At the GGA-PBEsol level, zinc-blende GaP (F-43m) (-3% biaxial strain in the (111) plane, other dimensions held) shows a static k value of 12.0. Measurements on unstrained GaP (cubic, F-43m) find a static permittivity of 11.1.
According to GGA-PBE, TlF3 (R-3c) has a static k value of 9.1.